{"formula": "Ni2MoO5", "sg": "P-1", "xc": "r2SCAN+U", "crystal density [g cm⁻³]": 5.18, "energy above the lowest-energy combination of other phases [meV atom⁻¹]": 57}
{"formula": "Ba7Sn9O24", "sg": "R3m", "xc": "DFT-r2SCAN", "crystal density [g cm⁻³]": 7.11, "E_coh [eV/atom]": 5.13}
{"formula": "InP3O9", "sg": "Cc", "xc": "r2SCAN+rVV10", "crystal density [g cm⁻³]": 3.47, "energy above the lowest-energy combination of other phases [meV atom⁻¹]": -63, "E_coh [eV/atom]": 5.27, "lab value": "density = 3.44 g/cm³ (monoclinic, calculated from lattice parameters)"}
{"formula": "Na2Pt(OH)6", "sg": "P-3, trigonal", "xc": "r2SCAN+rVV10", "crystal density [g cm⁻³]": 4.37, "energy above the lowest-energy combination of other phases [meV atom⁻¹]": -34, "E_coh [eV/atom]": 3.86}
{"formula": "FrCsPtSb2", "sg": "Cmcm", "xc": "r2SCAN+rVV10", "crystal density [g cm⁻³]": 6.76, "energy above the lowest-energy combination of other phases [meV atom⁻¹]": -7}
{"formula": "Ti-Mo-Ru compound TiMo6Ru", "sg": "P4/mmm, tetragonal", "xc": "DFT-r2SCAN", "crystal density [g cm⁻³]": 9.71, "energy above the lowest-energy combination of other phases [meV atom⁻¹]": 233, "E_coh [eV/atom]": 5.57, "Fermi-level density of states [per eV per atom]": 0.81}
{"formula": "non-crystalline B25C8Co15Fe52", "xc": "DFT-r2SCAN", "remark": "a learned potential made the glass", "mass per unit volume [g cm⁻³]": 7.264, "mean coordination number ⟨r⟩": 11.505, "mean bond distance [Å]": 2.372, "formation energy [eV/atom]": 0.063}
{"formula": "FeCr2S4", "sg": "C2/m", "xc": "DFT-r2SCAN", "crystal density [g cm⁻³]": 4.06, "lab value": "FeCr2S4 (daubréelite, Fd-3m): density = 3.81 g/cm³ (measured density, natural mineral)"}